{"compound": "α-silver antimony sulfide", "space_group": "C2/c", "method": "HSE06, on the structure from r²SCAN+rVV10", "electronic contribution to the relative permittivity at the HSE06 level": 8.38}